Calculated properties

MgNiO2 (P4/mmm), (110) surface, ending in MgNiO2 over MgNiO2 | r2SCAN+U | Ni surface-atom displacement along the outward normal, referenced to the slab center -0.04 angstrom | O surface-atom displacement along the outward normal, referenced to the slab center 0.01 angstrom | Mg surface-atom displacement along the outward normal, referenced to the slab center -0.03 angstrom
6H-perovskite Ru2ZnBa3O9, (0001) slab, terminated by half a layer of Zn, with 3 O beneath | r2SCAN | Zn surface-atom displacement along the outward normal, referenced to the slab center -0.59 angstrom
LaMgZn (P-62m), (10-10) surface, ending in La over Zn | r2SCAN | La surface-atom displacement along the outward normal, referenced to the slab center -0.16 angstrom
paracelsian-type Ga2SrSi2O8, (1 0 2) slab, GaO2-terminated, with Ga beneath | r2SCAN | Ga surface-atom displacement along the outward normal, referenced to the slab center -0.57 angstrom
Ba3Y(BO3)3 (R-3), (11-20) surface, ending in BaO over Ba | r2SCAN | Ba surface-atom displacement along the outward normal, referenced to the slab center -0.31 angstrom | O surface-atom displacement along the outward normal, referenced to the slab center -0.06 angstrom
BaP4Te2 (#62), (0 0 1) slab, Te-terminated, with P, P, BaTe and 2 P beneath | r2SCAN+rVV10 | Te surface-atom displacement along the outward normal, referenced to the slab center -0.14 angstrom
PtFe3 (#225), (1 1 0) slab, PtFe3-terminated, with PtFe3 beneath | r2SCAN | Pt surface-atom displacement along the outward normal, referenced to the slab center -0.06 angstrom
Na2CuV2O4F6·2H2O (#14), (1 0 0) slab, F-terminated, with Na beneath | r2SCAN | F surface-atom displacement along the outward normal, referenced to the slab center 0.10 angstrom
In4Pd2Sc (#123), (0 0 1) slab, terminated by half a layer of Pd, with 2 In beneath | r2SCAN | Pd surface-atom displacement along the outward normal, referenced to the slab center -0.68 angstrom
Ag2K3F7 (#68), (0 1 0) slab, F-terminated, with K beneath | r2SCAN | F surface-atom displacement along the outward normal, referenced to the slab center -0.02 angstrom
cubic spinel zinc thioaluminate, (1 1 1) slab, terminated by half a layer of Al, with S beneath | r2SCAN | Al surface-atom displacement along the outward normal, referenced to the slab center -2.01 angstrom
calcium diselenite (CaSe2O5) (#61), (0 1 1) slab, terminated by half a layer of O, with half a layer of O and Se beneath | r2SCAN | O surface-atom displacement along the outward normal, referenced to the slab center 0.14 angstrom
UNd2S5 (#62), (0 1 1) slab, Nd-terminated, with S beneath | r2SCAN | Nd surface-atom displacement along the outward normal, referenced to the slab center -0.35 angstrom
MoIn6O12 (#148), (11-20) slab, In-terminated, with O, O, In and O beneath | r2SCAN | In surface-atom displacement along the outward normal, referenced to the slab center -0.54 angstrom